| formula | symmetry | theory | result |
|---|---|---|---|
| W2Mo2Ni | P1 | EAM (force field) | cell volume 75.98 Å³; number of atoms in the cell 5 |
| TiWNi6 | P-6m2 | r2SCAN meta-GGA | cell volume 92.00 Å³; number of formula units Z 1; volume per atom 11.50 Å³ |